DFT-PBEsol predicts that Hf2Pd in I4/mmm has a N(E) within ~0.2 eV of EF of 0.594 states/eV per atom, a mean carrier speed at the Fermi energy of 4.838 10⁵ m/s, a direction-averaged Drude plasma frequency of 4.729 eV, a free-carrier plasma energy in the ab plane of 4.785 eV, a bare c-axis plasma frequency ωp,c of 4.614 eV and a bulk resistivity × MFP, directional mean of 12.17 10⁻¹⁶ Ω m².